DFT-r2SCAN run on RhS2 [Pnma] finished: energy above hull = 0.0 meV/atom, cohesive energy = 4.35 eV/atom, density = 5.54 g/cm³
DFT-r2SCAN run on Ti3Rh2Au3 [P-62m, No. 189] finished: mean interband ε2 from 800 to 2500 nm = 45
HSE06+D3 run on W2Mo2S2Te5Se [Cm] finished: density = 8.048 g/cm³, mean distance to the nearest neighbour = 2.530 Å, lattice constant a = 11.63 Å, lattice constant b = 6.733 Å, lattice constant c = 8.162 Å, β of the conventional cell = 120.0 °
r²SCAN+SOC run on GeSb4S7 [P21/m, No. 11], p-type transport (remark: The undoped crystal's own electrons and holes change the coefficient by 10 μV/K or more up to 10¹⁸ per cm³ at 900 K, and the second set's often at heavier doping and lower temperature too. Those values hang on the gap, and on giving electrons and holes the same relaxation time. r2SCAN usually makes a gap too narrow. HSE06 gives these bands a gap of 1.58 eV) finished: Seebeck coefficient at 600 K (doping 1e+18 per cm³) = 642 μV/K, Seebeck coefficient at 600 K (doping 1e+19 per cm³) = 444 μV/K, Seebeck coefficient at 600 K (doping 1e+20 per cm³) = 251 μV/K, Seebeck coefficient at 600 K (doping 1e+21 per cm³) = 93 μV/K
DFT-r2SCAN run on Ag5MgS4 [Immm, No. 71] finished: electrons per atom (filled shells, Ag 4d) = 9.8, band centre from the Fermi level (filled shells, Ag 4d) = -3.89 eV, electrons per atom (filled shells, S 3p) = 5.0, band centre from the Fermi level (filled shells, S 3p) = -3.10 eV
r²SCAN+rVV10 run on K3Ce2YS6 [C2/m, No. 12] finished: energy above hull = 4 meV/atom, cohesive energy = 5.02 eV/atom, density = 3.46 g/cm³
DFT-r2SCAN run on Ta3NiRu2 [Cmmm, No. 65] finished: plasma frequency = 2.85 eV, rms Fermi velocity = 3.00 ×10⁵ m/s, resistivity times mean free path = 20.0 ×10⁻¹⁶ Ω m², lowest plasma frequency = 2.10 eV, highest plasma frequency = 3.43 eV, resistivity times mean free path along best axis = 14.2 ×10⁻¹⁶ Ω m²
DFT-r2SCAN run on NH4CsBr2 [I41/amd, No. 141] finished: field gradient Vzz (Cs) = 4.34 ×10²¹ V/m², field gradient's asymmetry (Cs) = 0.00, quadrupole coupling size (Cs) = 0.360 MHz, highest NQR line (Cs) = 0.077 MHz, field gradient Vzz (N) = -0.31 ×10²¹ V/m², field gradient's asymmetry (N) = 0.00
DFT-r2SCAN run on TiNiRuPt [Pmmm, No. 47] finished: density = 12.4 g/cm³
DFT-r2SCAN run on NbSe4 [P4/mcc, No. 124] finished: plasma frequency = 2.87 eV, rms Fermi velocity = 5.50 ×10⁵ m/s, resistivity times mean free path = 33.6 ×10⁻¹⁶ Ω m², lowest plasma frequency = 2.26 eV, highest plasma frequency = 3.80 eV, resistivity times mean free path along best axis = 17.6 ×10⁻¹⁶ Ω m²
r²SCAN+rVV10 run on C2H8Cl2CoN4S2 [Cc, No. 9] finished: mean electron effective mass = 12.00 electron masses
DFT-r2SCAN run on Mg2ZnSn [Fm-3m, No. 225] finished: calculated band gap with spin-orbit coupling = 0.00 eV
r²SCAN with the coupling to phonons run on Sc5Ti3N8 [R-3m, No. 166] finished: Sommerfeld coefficient γ in r2SCAN, with any correction for spin-orbit coupling = 13.09 mJ/(mol K²)
DFT-r2SCAN run on ordered Pb2CdTe0.5S0.5Se2 [C2, No. 5] finished: formation energy = -0.6 eV per atom
HSE06+D3 run on MgAs2Cl2 [R-3m, No. 166] finished: volume = 23 Å³ per atom
r²SCAN+U run on FrW2O6 [I41/amd] finished: net magnetic moment = 0.1 μB per atom
DFT-HSE06 run on CaMo0.5Se0.5O4 [I41/a, No. 88], disordered solid solution finished: calculated band gap with spin-orbit coupling = 5.17 eV
DFT-r2SCAN run on Na5PuO4 [C2/m, No. 12] finished: volume = 17 Å³ per atom
r²SCAN+rVV10 run on CuSH [P21, No. 4] finished: volume = 14 Å³ per atom
DFT-PBE run on pyrite-type platinum diantimonide finished: isotropic shear modulus = 56.0 GPa, isotropic Young's modulus = 143 GPa, isotropic Poisson's ratio = 0.273, elastic constant C11 = 210 GPa, elastic constant C12 = 51.8 GPa, elastic constant C13 = 51.8 GPa [experimental value: C11 260 GPa (pyrite, single crystal, 298 K, ultrasonic pulse-echo), C12 68 GPa (pyrite, single crystal, 298 K, ultrasonic pulse-echo)]
DFT-r2SCAN run on TaMnFeIr [F-43m, No. 216] finished: plasma frequency = 3.02 eV, rms Fermi velocity = 4.09 ×10⁵ m/s, resistivity times mean free path = 24.8 ×10⁻¹⁶ Ω m², spin polarisation of current = 82 %
DFT-HSE06 run on Sc5AsSe4 [Immm] finished: calculated band gap = 0.0 eV
DD-r²SCANH with spin-orbit coupling run on TaCoSi [F-43m, No. 216] finished: excess of the least direct gap over the band gap by DD-r2SCANH = 0.43 eV
r²SCAN+rVV10 run on C8H16HgMnN12S8 [I-4, No. 82] finished: mean electron effective mass = 4.90 electron masses